We ran r²SCAN on InN₄Sc₃ (space group C2/c) (+3% biaxial strain in the (001) plane) and found that its longest distance from N to its first shell of neighbours is 2.369 Å and its strain normal to the (001) plane is -1.355 %.